Calculated properties

Compound	Space group	Case	Functional	Remark	Result
Mg4PdZn	I422	-	r²SCAN	-	states at the Fermi level 0.37 per eV per atom
RhMnB	Pnma	(100) facet	r²SCAN	-	work function 3.66 eV
Pb<sub>2</sub>PdEu	Cmcm	-	r²SCAN	-	mean Bader charge (Eu) 1.28 e; mean Bader charge (Pd) -0.76 e; mean Bader charge (Pb) -0.26 e
LaBi5O9	Cm	-	r²SCAN	-	energy above hull 77 meV/atom; cohesive energy 4.36 eV/atom; density 8.62 g/cm³; formation energy with spin-orbit coupling -1.494 eV/atom
Ba<sub>2</sub>NF	R-3m	conduction electrons	r²SCAN + SOC	The undoped crystal's own electrons and holes change the coefficient by 10 μV/K or more up to 10¹⁸ per cm³ at 900 K, and the second set's often at heavier doping and lower temperature too. Those values hang on the gap, and on giving electrons and holes the same relaxation time. r2SCAN usually makes a gap too narrow. HSE06 gives these bands a gap of 1.89 eV	Seebeck coefficient at 900 K (doping 1e+18 per cm³) -635 μV/K; Seebeck coefficient at 900 K (doping 1e+19 per cm³) -472 μV/K; Seebeck coefficient at 900 K (doping 1e+20 per cm³) -277 μV/K; Seebeck coefficient at 900 K (doping 1e+21 per cm³) -110 μV/K
Ga<sub>4</sub>Au<sub>3</sub>MgSr<sub>2</sub>	P-4m2	-	r²SCAN	-	states at the Fermi level 0.47 per eV per atom
single-layer PtS<sub>2</sub> supported on Ru(11-20)	-	-	r²SCAN+rVV10	the sheet didn't stay whole	unrelaxed work of separation 5.39 J/m²; spacing 1.37 Å; work function of the contact 4.46 eV; change of vacuum level on adding the sheet 1.14 eV
NaGd(SO<sub>4</sub>)<sub>2</sub>·H<sub>2</sub>O	P3<sub>2</sub>21	-	HSE	-	theoretical band gap 7.75 eV
potassium dithioferrate	C2/c	-	r²SCAN	-	mean on site force constant (K) 21 N/m; mean on site force constant (Fe) 205 N/m; mean on site force constant (S) 119 N/m
Ba<sub>7</sub>Cl<sub>2</sub>F<sub>12</sub>	P-6	-	r²SCAN	-	hole mass (along c) 2.9 m_e
MoNb<sub>15</sub>	Cmmm	-	r²SCAN	-	absorption of a small sphere in water (400 to 700 nm) 12 μm²/μm³; absorption of a small sphere in water (700 to 1350 nm) 4.5 μm²/μm³
Co<sub>12</sub>P<sub>7</sub>	P-6	-	r²SCAN	-	volume 10.6 Å³/atom